monoclinic strontium iron oxide SrFeO₃ (No. 12)
functional: r²SCAN+U
distance to the convex hull: 24 meV atom⁻¹
DOS at E_F: 0.06 per eV per atom
band value of the electronic specific heat coefficient: 0.75 mJ/(mol K²)
ρ: 5.39 g/cc
experiment: SrFeO3 (perovskite, Pm-3m): density = 5.488 g/cm³ (from unit-cell volume)

Cu₀.₆₄Y₀.₂₃Ti₀.₁₃ metallic glass
functional: r2SCAN
remark: a learned potential made the glass
electronic density of states at the Fermi energy: 0.69 per eV per atom
γ_band: 1.9 ×10⁻⁴ k_B/K per atom

hexagonal intermetallic Ag₅Zn (No. 189)
functional: r2SCAN
distance to the convex hull: 13 meV atom⁻¹
cohesive energy: 2.64 eV per atom
DOS at E_F: 0.25 per eV per atom
band value of the electronic specific heat coefficient: 3.60 mJ/(mol K²)
ρ: 9.99 g/cc

rocksalt ScAs (No. 225)
functional: r2SCAN
distance to the convex hull: 0.0 meV atom⁻¹
cohesive energy: 5.04 eV per atom
DOS at E_F: 0.11 per eV per atom
band value of the electronic specific heat coefficient: 0.50 mJ/(mol K²)
ρ: 4.85 g/cc
experiment: cohesive energy = 945 kJ/mol, or 4.9 eV per atom (heats of formation)

orthorhombic strontium iron scandium oxide Sr₂FeScO₅ (No. 36)
functional: r²SCAN+U
vibrational contribution to the entropy at 50 K: 11.7 J/(mol K)
vibrational contribution to the entropy at 100 K: 46.8 J/(mol K)
vibrational contribution to the entropy at 200 K: 126.9 J/(mol K)
vibrational contribution to the entropy at 298 K: 193.5 J/(mol K)
vibrational contribution to the entropy at 600 K: 333.9 J/(mol K)
vibrational contribution to the entropy at 1000 K: 444.6 J/(mol K)

rhombohedral intermetallic IrPt (No. 166)
functional: r2SCAN
distance to the convex hull: 25 meV atom⁻¹
cohesive energy: 6.38 eV per atom
DOS at E_F: 1.24 per eV per atom
band value of the electronic specific heat coefficient: 5.86 mJ/(mol K²)
ρ: 21.8 g/cc
SOC-corrected formation energy: 0.030 eV per atom

tetragonal LaRhNiSnAs (No. 129)
functional: PBEsol+DMFT
γ: 7.455 mJ/(mol K²)

a-Ta₀.₅₈Nb₀.₂₈Hf₀.₁₄O₂.₄₃
functional: r²SCAN+rVV10
remark: a learned potential made the glass
vibrational entropy at 300 K: 2.44 k_B per atom
ZPVE: 71.2 meV atom⁻¹

orthorhombic tantalum molybdenum gallium boride TaMo₂GaB₄ (No. 47)
functional: r²SCAN, harmonic
upper bound over lower bound of the lowest forbidden phonon frequency range (DFT-r2SCAN, 1 if there is none): 1.7
r2SCAN zero-point vibrational energy: 74.3 meV atom⁻¹
harmonic vibrational entropy at 298 K from r2SCAN: 140.8 J/(mol K)

rhombohedral scandium titanium nitride Sc₅Ti₃N₈ (No. 166)
functional: r2SCAN
isochoric heat capacity C_V at T = 50 K: 13 J/(mol K)
isochoric heat capacity C_V at T = 100 K: 78 J/(mol K)
isochoric heat capacity C_V at T = 200 K: 218 J/(mol K)
isochoric heat capacity C_V at T = 298 K: 294 J/(mol K)
isochoric heat capacity C_V at T = 600 K: 368 J/(mol K)
isochoric heat capacity C_V at T = 1000 K: 387 J/(mol K)

monoclinic strontium uranium sulfide Sr₂U₃S₈ (No. 12)
functional: r²SCAN+rVV10
distance to the convex hull: 98 meV atom⁻¹
cohesive energy: 5.53 eV per atom
DOS at E_F: 0.30 per eV per atom
band value of the electronic specific heat coefficient: 9.2 mJ/(mol K²)
ρ: 5.07 g/cc
SOC-corrected formation energy: -1.960 eV per atom

orthorhombic HfTi₂NiCu₂Al₃ (No. 38)
functional: r2SCAN
distance to the convex hull: 34 meV atom⁻¹
cohesive energy: 4.79 eV per atom
DOS at E_F: 0.42 per eV per atom
band value of the electronic specific heat coefficient: 8.91 mJ/(mol K²)
ρ: 6.70 g/cc
SOC-corrected formation energy: -0.458 eV per atom

orthorhombic manganese iron rhodium arsenide Mn₃FeRh₂As₃ (No. 38)
functional: r2SCAN
distance to the convex hull: 23 meV atom⁻¹
cohesive energy: 4.18 eV per atom
DOS at E_F: 0.45 per eV per atom
band value of the electronic specific heat coefficient: 9.54 mJ/(mol K²)
ρ: 8.11 g/cc

tetragonal intermetallic Pd₂PtSn (No. 123)
functional: r2SCAN
distance to the convex hull: 0.0 meV atom⁻¹
cohesive energy: 4.77 eV per atom
DOS at E_F: 0.20 per eV per atom
band value of the electronic specific heat coefficient: 1.84 mJ/(mol K²)
ρ: 13.58 g/cc
SOC-corrected formation energy: -0.461 eV per atom

Ni₃Sn₂ with Ga substituted for 2 of the 8 Sn atoms
functional: r2SCAN
volumetric change from elements to compound: -13.2 %
enthalpy of formation: -0.279 eV/atom
energy relative to competing phases: 0.013 eV/atom

orthorhombic intermetallic Sc₆IrZn₅ (No. 65)
functional: r2SCAN
distance to the convex hull: 0.0 meV atom⁻¹
cohesive energy: 3.77 eV per atom
DOS at E_F: 0.56 per eV per atom
band value of the electronic specific heat coefficient: 15.7 mJ/(mol K²)
ρ: 6.04 g/cc
SOC-corrected formation energy: -0.549 eV per atom

tetragonal intermetallic Rh₄PdBe₅ (No. 123)
functional: r2SCAN
distance to the convex hull: 2 meV atom⁻¹
cohesive energy: 5.14 eV per atom
DOS at E_F: 0.41 per eV per atom
band value of the electronic specific heat coefficient: 9.6 mJ/(mol K²)
ρ: 8.77 g/cc

rhombohedral thallium niobium vanadium chloride Tl₂Nb₆VCl₁₈ (No. 148)
functional: r²SCAN+U
isochoric heat capacity C_V at T = 50 K: 176 J/(mol K)
isochoric heat capacity C_V at T = 100 K: 386 J/(mol K)
isochoric heat capacity C_V at T = 200 K: 567 J/(mol K)
isochoric heat capacity C_V at T = 298 K: 621 J/(mol K)
isochoric heat capacity C_V at T = 600 K: 659 J/(mol K)
isochoric heat capacity C_V at T = 1000 K: 670 J/(mol K)

tetragonal intermetallic La₂NiIn₁₀ (No. 139)
functional: r2SCAN
distance to the convex hull: 70 meV atom⁻¹
cohesive energy: 3.16 eV per atom
DOS at E_F: 0.26 per eV per atom
band value of the electronic specific heat coefficient: 7.9 mJ/(mol K²)
ρ: 7.30 g/cc

tetragonal intermetallic Ca₅LaIn₄ (No. 123)
functional: r2SCAN
distance to the convex hull: 103 meV atom⁻¹
cohesive energy: 2.84 eV per atom
DOS at E_F: 0.68 per eV per atom
band value of the electronic specific heat coefficient: 16.0 mJ/(mol K²)
ρ: 4.30 g/cc

monoclinic ScMoO₄F (No. 12)
functional: r2SCAN
vibrational contribution to the entropy at 50 K: 16.1 J/(mol K)
vibrational contribution to the entropy at 100 K: 46.9 J/(mol K)
vibrational contribution to the entropy at 200 K: 107.1 J/(mol K)
vibrational contribution to the entropy at 298 K: 155.4 J/(mol K)
vibrational contribution to the entropy at 600 K: 258.3 J/(mol K)
vibrational contribution to the entropy at 1000 K: 342.3 J/(mol K)

hexagonal intermetallic SrMg₆In₄ (No. 187)
functional: r2SCAN
distance to the convex hull: 17 meV atom⁻¹
cohesive energy: 2.20 eV per atom
DOS at E_F: 0.30 per eV per atom
band value of the electronic specific heat coefficient: 7.8 mJ/(mol K²)
ρ: 4.13 g/cc

tetragonal intermetallic MgPd₄In₃ (No. 139)
functional: r2SCAN
distance to the convex hull: 2 meV atom⁻¹
cohesive energy: 3.80 eV per atom
DOS at E_F: 0.31 per eV per atom
band value of the electronic specific heat coefficient: 5.84 mJ/(mol K²)
ρ: 9.67 g/cc

monoclinic intermetallic Zr₆NbAl₅ (No. 10)
functional: r2SCAN
distance to the convex hull: 89 meV atom⁻¹
cohesive energy: 5.28 eV per atom
DOS at E_F: 0.69 per eV per atom
band value of the electronic specific heat coefficient: 19.6 mJ/(mol K²)
ρ: 5.51 g/cc

triclinic lead mercury chromium oxide Pb₂HgCrO₆ (No. 2)
functional: r²SCAN+rVV10
isochoric heat capacity C_V at T = 50 K: 75 J/(mol K)
isochoric heat capacity C_V at T = 100 K: 121 J/(mol K)
isochoric heat capacity C_V at T = 200 K: 172 J/(mol K)
isochoric heat capacity C_V at T = 298 K: 199 J/(mol K)
isochoric heat capacity C_V at T = 600 K: 232 J/(mol K)
isochoric heat capacity C_V at T = 1000 K: 242 J/(mol K)

hexagonal intermetallic Ni₃InSn₂ (No. 191)
functional: r2SCAN
distance to the convex hull: 0.0 meV atom⁻¹
cohesive energy: 4.05 eV per atom
DOS at E_F: 0.33 per eV per atom
band value of the electronic specific heat coefficient: 4.68 mJ/(mol K²)
ρ: 8.60 g/cc
SOC-corrected formation energy: -0.240 eV per atom

rhombohedral titanium niobium carbide TiNb₂C₂ (No. 166)
functional: a learned potential, quasi-harmonic to first order, at constant pressure, without any electrons' part, on a structure that the potential relaxed and DFT didn't
heat capacity at constant pressure at 300 K by a learned potential: 93.0 J/(mol K)

Ba2SiAsP (Pmmn)
functional: r²SCAN+rVV10
distance to the convex hull: 129 meV atom⁻¹
cohesive energy: 4.17 eV per atom
DOS at E_F: 0.22 per eV per atom
band value of the electronic specific heat coefficient: 2.65 mJ/(mol K²)
ρ: 4.58 g/cc

W (Pm-3n)
functional: Eliashberg theory (on r²SCAN's linear response, with PBEsol's spin-orbit correction)
γ (r2SCAN, with SOC correction if any): 0.84 mJ/(mol K²)
r2SCAN superconducting critical temperature from the anisotropic Eliashberg equations with any spin–orbit coupling (SOC) correction applied: 0.0 K
λ_ep: 0.25
isotropic Migdal–Eliashberg critical temperature: 0.0 K
product λ⟨ω²⟩ of EPC constant and mean square phonon frequency in r2SCAN, with any SOC correction: 94 meV²
logarithmic moment ω_log of the Eliashberg spectral function at the r2SCAN level, after any spin-orbit correction: 18.0 meV
experiment: superconducting temperature = 3.1 K (β); W (bcc, Im-3m): Sommerfeld coefficient = 0.9 mJ/(mol K²), electron–phonon coupling constant = 0.25

hexagonal strontium germanide Sr₃Ge₅ (No. 189)
functional: r2SCAN
distance to the convex hull: 18 meV atom⁻¹
cohesive energy: 3.69 eV per atom
DOS at E_F: 0.36 per eV per atom
band value of the electronic specific heat coefficient: 6.72 mJ/(mol K²)
ρ: 4.84 g/cc

rhombohedral intermetallic CaSc₂Pd₄Ga (No. 166)
functional: r2SCAN
distance to the convex hull: 99 meV atom⁻¹
cohesive energy: 4.45 eV per atom
DOS at E_F: 0.60 per eV per atom
band value of the electronic specific heat coefficient: 11.36 mJ/(mol K²)
ρ: 7.20 g/cc

hexagonal Ti₂GeN (No. 194), element: Ge
functional: a learned potential, harmonic, on a structure that the potential relaxed and DFT didn't
upper edge divided by lower edge of the lowest-frequency gap in the phonon spectrum computed with a machine-learning force field (1 without a gap): 1.04
ZPE (MLIP): 58.8 meV atom⁻¹
harmonic lattice entropy at 298 K from ML force field phonons: 82.8 J/(mol K)
Ge phonon band center (MLIP): 164 cm⁻¹
single-axis rms vibrational amplitude of germanium at 298 K with a machine learning interatomic potential: 0.075 Å